First-principles data

r2SCAN+U run on perovskite LaVO₃ (Pnma) finished: largest altermagnetic splitting between spin-up and spin-down bands = 0.05 eV, average AM spin splitting = 0.010 eV, E(lowest non-altermagnetic order) − E(lowest altermagnetic order) = 9.7 meV per magnetic atom
r2SCAN+U run on FePdF₆ (C2/c) finished: largest altermagnetic splitting between spin-up and spin-down bands = 0.21 eV, average AM spin splitting = 0.067 eV, E(lowest non-altermagnetic order) − E(lowest altermagnetic order) = 0.0 meV per magnetic atom
DFT (r2SCAN) run on SrPrTc₂O₅N (I222) finished: largest altermagnetic splitting between spin-up and spin-down bands = 0.16 eV, average AM spin splitting = 0.047 eV, E(lowest non-altermagnetic order) − E(lowest altermagnetic order) = 25.6 meV per magnetic atom
r2SCAN+U run on orthorhombic CrVO₄ (Cmcm) finished: largest altermagnetic splitting between spin-up and spin-down bands = 0.11 eV, average AM spin splitting = 0.021 eV, E(lowest non-altermagnetic order) − E(lowest altermagnetic order) = 2.2 meV per magnetic atom